Simulation summary

When Ga$_5$In in No. 123 is calculated with r²SCAN, the In 5s orbital occupancy per atom is 1.2, the centre of gravity of the occupied In 5s states with respect to the Fermi energy is -4.67 eV, the In 5p orbital occupancy per atom is 1.7, the centre of gravity of the occupied In 5p states with respect to the Fermi energy is -4.15 eV, the Ga 4s orbital occupancy per atom is 1.3 and the centre of gravity of the occupied Ga 4s states with respect to the Fermi energy is -5.07 eV. We ran r2SCAN+rVV10 on K$_2$Zr(C$_2$O$_4$)$_3$·2H$_2$O in No. 15 and found that its K 3p orbital occupancy per atom is 6.0, its VBM-referenced center of mass of the occupied K 3p partial DOS is -10.53 eV, its Zr 4d orbital occupancy per atom is 1.7, its VBM-referenced center of mass of the occupied Zr 4d partial DOS is -4.44 eV, its H 1s orbital occupancy per atom is 0.4 and its VBM-referenced center of mass of the occupied H 1s partial DOS is -6.31 eV. We ran r²SCAN on RhNi$_2$MgN in No. 123 and found that its Ni 3d orbital occupancy per atom is 8.8, its centre of gravity of the occupied Ni 3d states with respect to the Fermi energy is -1.97 eV, its Rh 4d orbital occupancy per atom is 8.4, its centre of gravity of the occupied Rh 4d states with respect to the Fermi energy is -2.80 eV, its N 2p orbital occupancy per atom is 4.2 and its centre of gravity of the occupied N 2p states with respect to the Fermi energy is -6.84 eV. We ran r2SCAN+rVV10 on In$_3$CdCs$_3$Br$_8$ in No. 166 and found that its Cs 5p orbital occupancy per atom is 6.0, its VBM-referenced center of mass of the occupied Cs 5p partial DOS is -7.82 eV, its Cd 4d orbital occupancy per atom is 10, its VBM-referenced center of mass of the occupied Cd 4d partial DOS is -7.94 eV, its In 5s orbital occupancy per atom is 1.9 and its VBM-referenced center of mass of the occupied In 5s partial DOS is -2.37 eV.